IrSn4 (Ccce), -3.6% biaxial strain in the (010) plane, other dimensions held by PBEsol (remark: doubtful) → density of states within about 0.2 eV of the Fermi level 0.313 states/eV per atom
Mn4RuTa (F-43m, cubic) by HSE06 → density of states within about 0.2 eV of the Fermi level 0.466 states/eV per atom, shear modulus (Hill average) 124.6 GPa, Young's modulus (Hill average) 326.4 GPa, elastic constant C11 419.8 GPa, elastic constant C12 218.6 GPa, elastic constant C44 143.8 GPa
CeIr2Sn2 (P4/nmm), (100) surface, 4.4 Å film by r2SCAN → density of states within about 0.2 eV of the Fermi level 1.605 states/eV per atom, largest spin moment on one atom 0.050 μB
B20 AlPt (P213, cubic), uniaxial ε_[110] = +1.5%, ε⊥ = 0 by HSEsol → density of states within about 0.2 eV of the Fermi level 0.153 states/eV per atom, energy relative to the unstrained cell 3.157 meV/atom, uniaxial stress, positive in tension 4.714 GPa
Fe2MoPt (I-4m2, tetragonal) by TASK (remark: doubtful) → density of states within about 0.2 eV of the Fermi level 0.669 states/eV per atom, mean Fermi velocity 2.962 10⁵ m/s, spin polarisation near the Fermi level -10.07 %, largest spin moment on one atom 2.826 μB
IrO6Ru2 (P-3m1, trigonal) by r2SCAN → density of states within about 0.2 eV of the Fermi level 0.345 states/eV per atom, shear modulus (Hill average) 81.18 GPa, Young's modulus (Hill average) 224.3 GPa, elastic constant C11 428.4 GPa, elastic constant C12 277.1 GPa, elastic constant C13 239.3 GPa
Co2HfSi2 (I4/mmm), +1.5% biaxial strain in the (100) plane by r2SCAN → density of states within about 0.2 eV of the Fermi level 0.423 states/eV per atom, energy relative to the unstrained cell 6.700 meV/atom, mean in-plane stress, positive in tension 5.405 GPa
CaCd5 (P6/mmm), on the lattice of CaAu5 by WC → density of states within about 0.2 eV of the Fermi level 0.346 states/eV per atom
Al3CoIrNiZr3 (P-6, hexagonal) by SOGGA → density of states within about 0.2 eV of the Fermi level 0.517 states/eV per atom
Al5PdRh4 (P4/mmm, tetragonal) by r2SCAN → density of states within about 0.2 eV of the Fermi level 0.246 states/eV per atom
MoP2 (C2/m), +1.2% uniaxial strain along [001] by PBEsol → density of states within about 0.2 eV of the Fermi level 0.212 states/eV per atom, energy relative to the unstrained cell 2.003 meV/atom, uniaxial stress, positive in tension 3.829 GPa
CoHfInTi (P4mm, tetragonal), uniaxial [110] strain of -1% by SOGGA → density of states within about 0.2 eV of the Fermi level 1.149 states/eV per atom, mean Fermi velocity 2.052 10⁵ m/s, spin polarisation near the Fermi level 4.67 %, largest spin moment on one atom 0.684 μB
CoLi4 (I4/m, tetragonal) by PBEsol → density of states within about 0.2 eV of the Fermi level 0.624 states/eV per atom, spin polarisation near the Fermi level -42.41 %, elastic constant C11 49.50 GPa, elastic constant C12 0.92 GPa, elastic constant C13 12.11 GPa, elastic constant C33 59.82 GPa
Ta3Nb3Ir2 (Pmm2) by PBEsol → density of states within about 0.2 eV of the Fermi level 0.570 states/eV per atom, shear modulus (Hill average) 120.3 GPa, Young's modulus (Hill average) 311.2 GPa, Poisson's ratio (Hill average) 0.293, longitudinal speed of sound in a polycrystal 5.240 km/s, transverse speed of sound in a polycrystal 2.834 km/s
AuMgPdY, (110)-oriented slab, film thickness ~12 Å by vdW-DF3-opt2 → density of states within about 0.2 eV of the Fermi level 0.616 states/eV per atom
RhV2 (I4/mmm, tetragonal) by BEEF-vdW → density of states within about 0.2 eV of the Fermi level 1.578 states/eV per atom, mean Fermi velocity 2.587 10⁵ m/s